Calculated properties

## intermetallic Ba₅ZnGa₂ [I4/mcm, No. 140]
r2SCAN results
G-modulus: 8.5 GPa
modulus of elasticity: 22.0 GPa
negative ratio of transverse to axial strain: 0.30
crystal density: 4.47 g cm⁻³
K: 18.0 GPa
Ranganathan–Ostoja-Starzewski anisotropy index: 0.39

## zirconium niobium carbide ZrNb₂C₃ [Immm, No. 71], (010) surface, 6.8 Å slab
r2SCAN results
calculated band gap: 0.00 eV